GeP$_4$Br$_4$ (space group F$\bar{4}$3m, #216)
functional: DFT (r2SCAN)
unit cell volume: 1412 Å³
number of formula units Z: 4